First-principles data

According to r2SCAN, C on Si's site next to Mg on Si's site in β-Si3N4 in P63/m has a (0/−) CTL above the VBM of 1.12 eV and a (−/2−) CTL above the VBM of 1.66 eV. According to r2SCAN, the P(N)-P(N) associate in wurtzite GaN in P63mc, #186 has a (2+/0) CTL above the VBM of 0.29 eV. According to r2SCAN with HSE06 band edges, P on N's site in SiN2 in Pa-3 (remark: further charges may be stable) has a (2+/+) CTL above the VBM of 0.39 eV, a (2+/+) CTL below the CBM of 6.34 eV, a (+/0) CTL above the VBM of 0.87 eV and a (+/0) CTL below the CBM of 5.86 eV. At the r2SCAN level, Mg on Al's site next to a vacancy of Al in wurtzite AlN in P63mc (remark: Mg_Al–v_Al can rearrange into a lower defect) shows a (0/−) CTL above the VBM of 0.85 eV, a (−/2−) CTL above the VBM of 1.81 eV and a (2−/3−) CTL above the VBM of 2.42 eV. At the r2SCAN with HSE06 band edges level, Ca(Na) in NaBS2O8 in P2/c, #13 shows a (+/−) CTL above the VBM of 4.83 eV and a (+/−) CTL below the CBM of 3.41 eV. According to r2SCAN with HSE06 band edges, v(B) in wurtzite BP in P63mc, #186 (remark: further charges may be stable) has a (0/−) CTL above the VBM of 0.82 eV, a (0/−) CTL below the CBM of 0.89 eV, a (−/2−) CTL above the VBM of 1.48 eV and a (−/2−) CTL below the CBM of 0.23 eV. According to r2SCAN with HSE06 band edges, Ca(Ge) in CaGeO3 garnet (on the 4b lattice site at 0, 0.25, 0.62) (remark: further charges may be stable) has a (−/2−) CTL above the VBM of 1.70 eV and a (−/2−) CTL below the CBM of 2.88 eV. At the HSE06 level, Cs(Cd) in CsErCdTe3 in Cmcm, #63 (remark: 4f levels left out) shows a (+/0) CTL above the VBM of 0.56 eV and a (+/0) CTL below the CBM of 1.64 eV.